orthorhombic PtSbTe [Pmn21, no. 31]
functional: r2SCAN+rVV10
reflectance (450 nm): 51 %
reflectance (550 nm): 48 %
reflectance (633 nm): 46 %
reflectance (650 nm): 45 %

orthorhombic LaAuGaAl2 [Imm2, no. 44]
functional: r²SCAN
reflectance (450 nm): 53 %
reflectance (550 nm): 57 %
reflectance (633 nm): 60 %
reflectance (650 nm): 61 %

tetragonal Zr8Cu3Zn [P4/mmm, no. 123]
functional: r²SCAN
reflectance (450 nm): 61 %
reflectance (550 nm): 57 %
reflectance (633 nm): 56 %
reflectance (650 nm): 57 %

tetragonal Zr4Ni3Al16 [P4/mmm, no. 123]
functional: r²SCAN
reflectance (450 nm): 51 %
reflectance (550 nm): 50 %
reflectance (633 nm): 52 %
reflectance (650 nm): 53 %

orthorhombic Ba3Mg4Ge4 [Immm, no. 71]
functional: r²SCAN
reflectance (450 nm): 58 %
reflectance (550 nm): 54 %
reflectance (633 nm): 50 %
reflectance (650 nm): 50 %

cubic ScHfCu4 [F-43m, no. 216]
functional: r²SCAN
reflectance (450 nm): 48 %
reflectance (550 nm): 52 %
reflectance (633 nm): 51 %
reflectance (650 nm): 51 %

Cu6As [R-3m]
functional: r²SCAN
reflectance (450 nm): 57 %
reflectance (550 nm): 59 %
reflectance (633 nm): 58 %
reflectance (650 nm): 58 %

hexagonal tin ditelluride [P63mc, no. 186]
functional: r2SCAN+rVV10
reflectance (450 nm): 38 %
reflectance (550 nm): 43 %
reflectance (633 nm): 46 %
reflectance (650 nm): 49 %